Br₂Fe₂O₅Sr₃ (#139) by r2SCAN -> unit-cell volume (24 atoms) 409.0 Å³
Ca₂O₆TeZr (#12) by SevenNet-l3i5 (machine-learned potential) -> cell volume 278.2 Å³, number of atoms in the cell 20
AlRu (R-3m) by PBE -> cell volume V (hexagonal axes) 81.27 Å³, number of formula units Z 3, volume per atom 13.54 Å³
manganese aluminum germanide (#44) by r2SCAN -> unit cell volume 85.26 Å³, number of atoms in the cell 6
GeSiTiZr (#47) by PBEsol -> cell volume 65.94 Å³, number of atoms in the cell 4
La₄N₂O (#139) by r2SCAN -> cell volume V 288.3 Å³, number of atoms in the cell 14
As₃Cd₄K (#123) by r2SCAN+rVV10 -> cell volume 206.8 Å³, number of formula units Z 1
GaIn₄Ti₅ (#123) by PBEsol -> unit cell volume 177.5 Å³, number of formula units Z 1
Mg₂Nb₂O₇ (#12) by SevenNet-0 (machine-learned potential) -> cell volume V 310.2 Å³, number of atoms in the cell 22, volume per atom 14.10 Å³
full-Heusler Co₂FeGe by r2SCAN -> conventional cell volume 185.4 Å³, number of atoms in the cell 16, volume per atom 11.59 Å³
CsHfO₂₄Pb₁₀Sc (#8) by r2SCAN+rVV10 -> conventional cell volume 1228 Å³, number of formula units Z 2
Gd₂InLi₂ (#127) by PBEsol -> conventional cell volume 232.2 Å³, number of atoms in the cell 10